* NiAsP(110) slab (Pmn2_1): PET-MAD E_ads(CH4, molecular) (MLIP energies and geometries) -0.15 eV